[r2SCAN meta-GGA] hcp nickel, for T = 300 K: phonon frequency at which cumulative κ_lat reaches 50% of the total = 159 cm-1, phonon frequency at which cumulative κ_lat reaches 90% of the total = 220 cm-1